First-principles data

DFT (r2SCAN) run on Cu₃Ni in Pm-3m, #221 finished: shear modulus = 58 GPa, elastic modulus (E) = 158 GPa
DFT-PBEsol run on ThC in P-3m1, #164 finished: shear modulus = 61 GPa, elastic modulus (E) = 159 GPa
DFT (r2SCAN) run on Os₂ZnO₆ in P4₂/mnm, #136 finished: shear modulus = 83 GPa, elastic modulus (E) = 223 GPa
DFT (r2SCAN) run on La4CoAg2 in C2/m finished: shear modulus = 11.3 GPa, elastic modulus (E) = 30.5 GPa, Poisson's ratio (μ) = 0.35, ρ_calc = 6.81 g/cm³, inverse volume compressibility = 27.2 GPa, universal anisotropic index = 6.2
DFT (r2SCAN) run on CoScSi in Pnma, #62 finished: shear modulus = 89 GPa, elastic modulus (E) = 217 GPa
DFT (r2SCAN) run on CoFe2Te3 in Pmmn finished: shear modulus = 13 GPa, elastic modulus (E) = 30 GPa
r²SCAN+U run on MnGeB₂O₆ in R-3, #148 finished: shear modulus = 85.8 GPa, elastic modulus (E) = 220 GPa, Poisson's ratio (μ) = 0.28, ρ_calc = 4.42 g/cm³, inverse volume compressibility = 159 GPa, universal anisotropic index = 1.2
DFT-PBEsol run on Sn₄Ni₃ in C2/m, #12 finished: shear modulus = 55 GPa, elastic modulus (E) = 143 GPa; vs observed: shear modulus 45 GPa, Young's modulus 133 GPa